Within r2SCAN+rVV10 shifted to the HSE06 gap, C8H8N2O3 (No. 2) is found to have a n(0) of 1.80, an ion-clamped dielectric constant of 3.24, a refractive index at 589 nm of 1.86, a long-wavelength refractive-index anisotropy of 0.543, a birefringence at 589 nm of 0.637 and a V-number of 16. Within r2SCAN shifted to the HSE06 gap + spin-orbit coupling, TlCuPS3 (No. 14) is found to have a n(0) of 2.55, an ion-clamped dielectric constant of 6.51, a refractive index at 589 nm of 2.74, a long-wavelength refractive-index anisotropy of 0.125, a birefringence at 589 nm of 0.151 and an E_onset (direct absorption, α = 1/μm) of 2.95 eV. Within r2SCAN shifted to the HSE06 gap, Li2LaAlO4 (No. 121) is found to have a n(0) of 1.81, an ion-clamped dielectric constant of 3.28, a refractive index at 589 nm of 1.84, a long-wavelength refractive-index anisotropy of 0.030, a birefringence at 589 nm of 0.033 and a V-number of 50. Sr2AgBiO6 (No. 14) was studied in r2SCAN shifted to the HSE06 gap, where its n(0) equals 2.32, its ion-clamped dielectric constant equals 5.40, its refractive index at 589 nm equals 2.58, its long-wavelength refractive-index anisotropy equals 0.446, its birefringence at 589 nm equals 0.684 and its E_onset (direct absorption, α = 1/μm) equals 2.64 eV. Mn5W(PO4)6 (No. 1) was studied in r2SCAN+U shifted to the HSE06 gap, where its n(0) equals 1.89, its ion-clamped dielectric constant equals 3.56, its refractive index at 589 nm equals 2.09, its long-wavelength refractive-index anisotropy equals 0.071, its birefringence at 589 nm equals 0.216 and its E_onset (direct absorption, α = 1/μm) equals 1.95 eV. RbKMg2Bi2 (No. 99) was studied in r2SCAN+rVV10 shifted to the HSE06 gap, where its n(0) equals 2.96, its ion-clamped dielectric constant equals 8.77, its refractive index at 589 nm equals 3.57, its long-wavelength refractive-index anisotropy equals 0.129, its birefringence at 589 nm equals 0.110 and its E_onset (direct absorption, α = 1/μm) equals 1.09 eV. Within r2SCAN+U+rVV10 shifted to the HSE06 gap, FeCr2O8(NO2) (No. 12) is found to have a n(0) of 2.19, an ion-clamped dielectric constant of 4.80, a refractive index at 589 nm of 2.32, a long-wavelength refractive-index anisotropy of 0.114, a birefringence at 589 nm of 0.126 and a V-number of 11. Sr2AgBiS4 (No. 10) was studied in r2SCAN shifted to the HSE06 gap + spin-orbit coupling, where its n(0) equals 2.68, its ion-clamped dielectric constant equals 7.20, its refractive index at 589 nm equals 3.01, its long-wavelength refractive-index anisotropy equals 0.192, its birefringence at 589 nm equals 0.324 and its E_onset (direct absorption, α = 1/μm) equals 1.64 eV. In experiments on LiLuF4 (I41/a), the refractive index is 1.494 (scheelite, at 632.8 nm, along c, 300 K). Within r2SCAN shifted to the HSE06 gap, tetragonal LLF is found to have a n(0) of 1.50, an ion-clamped dielectric constant of 2.24, a refractive index at 589 nm of 1.50, a long-wavelength refractive-index anisotropy of 0.009, a birefringence at 589 nm of 0.009 and a V-number of 120. Within r2SCAN+U shifted to the HSE06 gap, Rb3CrF7 (P4/mbm) is found to have a n(0) of 1.52, an ion-clamped dielectric constant of 2.31, a refractive index at 589 nm of 1.54, a long-wavelength refractive-index anisotropy of 0.025, a birefringence at 589 nm of 0.028 and an E_onset (direct absorption, α = 1/μm) of 4.67 eV. KMoF4 (P-1) was studied in r2SCAN+U shifted to the HSE06 gap, where its n(0) equals 1.54, its ion-clamped dielectric constant equals 2.36, its refractive index at 589 nm equals 1.55, its long-wavelength refractive-index anisotropy equals 0.039, its birefringence at 589 nm equals 0.039 and its V-number equals 49. K3TlNp2O9 (No. 164) was studied in r2SCAN shifted to the HSE06 gap, where its n(0) equals 2.14, its ion-clamped dielectric constant equals 4.56, its refractive index at 589 nm equals 2.22, its long-wavelength refractive-index anisotropy equals 0.003, its birefringence at 589 nm equals 0.003 and its V-number equals 18.